Calculated properties

compound  space group  theory  result
DyZn  Pm-3m  r2SCAN meta-GGA  energy above the ground-state hull 0.0 meV atom⁻¹; DOS(EF) 1.06 per eV per atom; bare Sommerfeld coefficient 5.00 mJ/(mol K²); crystal density 8.50 g/cm3; net magnetisation without the 4f contribution 0.13 μB per formula unit
CaIn2As  Amm2, no. 38  r2SCAN+rVV10  energy above the ground-state hull 113 meV atom⁻¹; atomisation energy per atom 3.24 eV atom⁻¹; DOS(EF) 0.35 per eV per atom; bare Sommerfeld coefficient 3.28 mJ/(mol K²); crystal density 5.56 g/cm3
ordered Hf0.5Zr0.5Mn2  P63mc, no. 186  r2SCAN meta-GGA  energy above the ground-state hull 3 meV atom⁻¹; atomisation energy per atom 4.34 eV atom⁻¹; DOS(EF) 0.49 per eV per atom; bare Sommerfeld coefficient 3.48 mJ/(mol K²); crystal density 8.35 g/cm3; formation energy E_f calculated with spin–orbit coupling (SOC) -0.180 eV atom⁻¹
TaSeS  P-3m1, no. 164  r2SCAN+rVV10  energy above the ground-state hull 6 meV atom⁻¹; DOS(EF) 0.45 per eV per atom; bare Sommerfeld coefficient 3.21 mJ/(mol K²); crystal density 7.73 g/cm3; formation energy E_f calculated with spin–orbit coupling (SOC) -1.069 eV atom⁻¹